Simulation summary

PrN (Fm-3m) was studied in PBE (remark: other calculations of this phase find no net moment), where its total spin moment equals 1.90 μB/formula unit.